We ran r²SCAN on Zr3RhIrAuZn3 (P-6, No. 174) and found that its interband ε_2 at 3 eV is 14 and its interband ε_2 at 5 eV is 10. When LuIrH3 (Cmcm, No. 63) is calculated with r²SCAN, the interband ε_2 at 0.5 eV is 1.4, the interband ε_2 at 0.75 eV is 0.94, the interband ε_2 at 1 eV is 1.8, the interband ε_2 at 1.25 eV is 2.1, the interband ε_2 at 1.5 eV is 1.9 and the interband ε_2 at 2 eV is 2.4. When RhPtAuIn (F-43m, No. 216) is calculated with r²SCAN, the interband ε_2 at 3 eV is 12 and the interband ε_2 at 5 eV is 7.2. When LaIrSb (P-62m, No. 189) is calculated with r²SCAN, the interband ε_2 at 0.5 eV is 32, the interband ε_2 at 0.75 eV is 13, the interband ε_2 at 1 eV is 12, the interband ε_2 at 1.25 eV is 18, the interband ε_2 at 1.5 eV is 20 and the interband ε_2 at 2 eV is 14. We ran r²SCAN on La2IrAu (P2_1/m, No. 11) and found that its interband ε_2 at 3 eV is 16 and its interband ε_2 at 5 eV is 8.8. When LaNi2PN (Cmcm, No. 63) is calculated with r²SCAN, the interband ε_2 at 0.5 eV is 50, the interband ε_2 at 0.75 eV is 39, the interband ε_2 at 1 eV is 25, the interband ε_2 at 1.25 eV is 18, the interband ε_2 at 1.5 eV is 16 and the interband ε_2 at 2 eV is 12. We ran r²SCAN on Y4ZrAs5 (I4/m) and found that its interband ε_2 at 3 eV is 11 and its interband ε_2 at 5 eV is 8.8. We ran r2SCAN+rVV10 on La2AgBi (P4/mmm, No. 123) and found that its interband ε_2 at 3 eV is 12 and its interband ε_2 at 5 eV is 8.0. We ran r²SCAN on SrLaAl (P63/mmc) and found that its interband ε_2 at 0.5 eV is 37, its interband ε_2 at 0.75 eV is 30, its interband ε_2 at 1 eV is 30, its interband ε_2 at 1.25 eV is 39, its interband ε_2 at 1.5 eV is 27 and its interband ε_2 at 2 eV is 18. When YNi5Sb3 (Cmcm) is calculated with r²SCAN, the interband ε_2 at 0.5 eV is 69, the interband ε_2 at 0.75 eV is 42, the interband ε_2 at 1 eV is 34, the interband ε_2 at 1.25 eV is 28, the interband ε_2 at 1.5 eV is 19 and the interband ε_2 at 2 eV is 16. When Ru2CrGe (P4/mmm, No. 123) is calculated with r²SCAN, the interband ε_2 at 3 eV is 21 and the interband ε_2 at 5 eV is 12. We ran r²SCAN on Ba2Au2In (C2/c, No. 15) and found that its interband ε_2 at 3 eV is 4.4 and its interband ε_2 at 5 eV is 6.1. When Ni2Ga (P6_3/mmc, No. 194) is calculated with r²SCAN, the interband ε_2 at 0.5 eV is 61, the interband ε_2 at 0.75 eV is 77, the interband ε_2 at 1 eV is 45, the interband ε_2 at 1.25 eV is 28, the interband ε_2 at 1.5 eV is 20 and the interband ε_2 at 2 eV is 11. We ran r²SCAN on Sc4MgCuGa2 (R-3m) and found that its interband ε_2 at 3 eV is 11 and its interband ε_2 at 5 eV is 9.1. When SrCa2LaPd (P4/mmm, No. 123) is calculated with r²SCAN, the interband ε_2 at 0.5 eV is 57, the interband ε_2 at 0.75 eV is 35, the interband ε_2 at 1 eV is 23, the interband ε_2 at 1.25 eV is 23, the interband ε_2 at 1.5 eV is 19 and the interband ε_2 at 2 eV is 9.5. We ran r²SCAN on TiMn2B2 (I4/mmm, No. 139) and found that its interband ε_2 at 3 eV is 20 and its interband ε_2 at 5 eV is 9.3. When EuHgSn (P63mc) is calculated with r²SCAN, the interband ε_2 at 0.5 eV is 19, the interband ε_2 at 0.75 eV is 19, the interband ε_2 at 1 eV is 27, the interband ε_2 at 1.25 eV is 20, the interband ε_2 at 1.5 eV is 20 and the interband ε_2 at 2 eV is 41. When TiCrAg (P4/nmm, No. 129) is calculated with r²SCAN, the interband ε_2 at 3 eV is 15 and the interband ε_2 at 5 eV is 8.3. When VW (P2_1/m, No. 11) is calculated with r²SCAN, the interband ε_2 at 0.5 eV is 51, the interband ε_2 at 0.75 eV is 39, the interband ε_2 at 1 eV is 30, the interband ε_2 at 1.25 eV is 28, the interband ε_2 at 1.5 eV is 28 and the interband ε_2 at 2 eV is 23. When Ca2YMgS4 (P2/m) is calculated with r²SCAN, the interband ε_2 at 0.5 eV is 0.38, the interband ε_2 at 0.75 eV is 0.13, the interband ε_2 at 1 eV is 0.25, the interband ε_2 at 1.25 eV is 0.71, the interband ε_2 at 1.5 eV is 1.4 and the interband ε_2 at 2 eV is 0.63. We ran r²SCAN on Zr3Cu3Al2 (P-62m, No. 189) and found that its interband ε_2 at 3 eV is 12 and its interband ε_2 at 5 eV is 8.7. When RhPd2Ga3 (P4/mmm) is calculated with r²SCAN, the interband ε_2 at 0.5 eV is 56, the interband ε_2 at 0.75 eV is 38, the interband ε_2 at 1 eV is 35, the interband ε_2 at 1.25 eV is 23, the interband ε_2 at 1.5 eV is 14 and the interband ε_2 at 2 eV is 10. We ran r²SCAN on EuAl4 (I4/mmm, No. 139) and found that its interband ε_2 at 3 eV is 25 and its interband ε_2 at 5 eV is 4.7. When Zr8Bi2S (C2/m, No. 12) is calculated with r²SCAN, the interband ε_2 at 3 eV is 15 and the interband ε_2 at 5 eV is 9.5.